DFT results

the Zr-Pd-In compound Zr5PdIn4 [P4/mmm] was studied in r2SCAN meta-GGA, where its average interband dielectric loss factor ε″ over the 800–2500 nm band equals 32.
Rb2AgLuCl6 (rubidium silver lutetium chloride) [Fm-3m] was studied in r2SCAN+rVV10, where its energy above hull (E_hull) equals 6 meV per atom, its cohesive energy equals 3.88 eV per atom and its ρ equals 3.88 g cm⁻³.
Pnma NiSi(011) on Pmc21 AlGaN2(010) [wurtzite (10-10)] was studied in r2SCAN+rVV10, where its minimum distance across the interface d_min equals 1.78 Å and its potential step due to the interface dipole equals 0.64 eV.
CeRuIn2 [Cmcm] was studied in r2SCAN meta-GGA, where its magnitude of CQ(In) equals 86.3 MHz and its highest-frequency In NQR line equals 14.2 MHz.